r²SCAN+U predicts that CoNi2TeO6 (space group R3, #146) (evaluated at temperature T = 600 K) has a lattice thermal conductivity (a) of 5.1 W/(m K), a lattice thermal conductivity (b) of 5.1 W/(m K) and a lattice thermal conductivity (c) of 4.9 W/(m K).
r²SCAN gives ZrMgN2 (space group I41/amd, #141) (evaluated at temperature T = 300 K) a lattice thermal conductivity of 12 W/(m K), an isotopically pure lattice thermal conductivity of 12 W/(m K), a lattice thermal conductivity in 100 nm grains of 6.3 W/(m K), a lattice thermal diffusivity of 4.4 mm²/s, an isochoric heat capacity of 2.77 MJ/(m³ K) and a heat capacity weighted anharmonic linewidth percent of frequency of 1.8.
r²SCAN predicts that Au10Pd2Ca (space group Fmmm, #69) has a formation energy of -0.23 eV/atom.
LAK predicts that AgRhMg4 (space group P4/mmm, #123) (P = 3 GPa) has a density of states within about 0.2 eV of the Fermi level of 0.266 states/eV per atom.
r²SCAN gives the AlPd2Mn2 (110) surface (space group I4/mmm, #139) a surface energy of 1.36 J/m2.
r²SCAN+DMFT at 600 K with a fixed double counting, paramagnetic gives TiFeN (space group P4/nmm, #129) (double counting: fixed, bands: r2scan, kelvin: 600) a paramagnet's gap by DMFT of 0.0 eV, a paramagnet's largest lasting local moment along one axis by DMFT of 1.42 μB and a largest instantaneous local moment along one axis by DMFT of 2.18 μB.
r²SCAN gives Zn2RhLa2 (space group C2/m, #12) an interband ε2 (3 eV) of 12 and an interband ε2 (5 eV) of 6.1.
r²SCAN+rVV10 predicts that Au(001) on BaO(001) (rock salt structure) (remark: this method failed a lab check: a work of adhesion's change between two substrates) has a work of separation of 0.860 J/m², a work of adhesion (at most twice the metal's surface energy) of 0.856 J/m² and a contact angle of 113 degrees.